SrInAs (P3m1) was studied in DFT-HSE06, where its computed VBM–CBM gap equals 0.7 eV.
Pd4Pt5 (Immm) was studied in DFT-HSE06, where its computed VBM–CBM gap equals 0.0 eV.